Simulation summary

| Compound | Space group | Functional | Result |
|---|---|---|---|
| tetragonal LaNiNb2O7I | P4/mmm | r2SCAN meta-GGA | unit cell volume 177.9 Å³; number of formula units Z 1; volume per atom 14.82 Å³ |
| hexagonal Cu3Al | P6_3/mmc | DFT-LDA | cell volume (Z = 2) 92.18 Å³; volume per atom 11.52 Å³ |
| Hf4TiN5 | C2/m | DFT (PBE) | volume of the unit cell (20 atoms) 228.4 Å³; volume per atom 11.42 Å³ |
| B1 TlCl | - | DFT (PBEsol) | unit cell volume (Z = 4) 253.4 Å³ |
| monoclinic Mg8In | C2/m | r2SCAN meta-GGA | unit cell volume 405.4 Å³; number of formula units Z 2 |
| orthorhombic Ti6NbAl5 | Cmmm | optPBE-vdW | volume of the conventional unit cell (24 atoms) 396.8 Å³; volume per atom 16.53 Å³ |
| trigonal Ni4Mn5F18 | P321 | r²SCAN+U | volume of the conventional unit cell 323.2 Å³; number of formula units Z 1 |
| orthorhombic ScAu2Si | Cmcm | DFT (PBEsol) | volume of the unit cell 274.6 Å³; number of atoms in the cell 16 |